DFT (r2SCAN) predicts that monoclinic CaAl2SiO6 (space group Cc) (at a temperature of 300 K) has a frequency below which heat is carried (50%) of 93 cm-1 and a frequency below which heat is carried (90%) of 269 cm-1. DFT (r2SCAN) gives orthorhombic ScVCo2Sb2 (space group Pmn21) (at a temperature of 600 K) a frequency below which heat is carried (50%) of 69 cm-1 and a frequency below which heat is carried (90%) of 142 cm-1.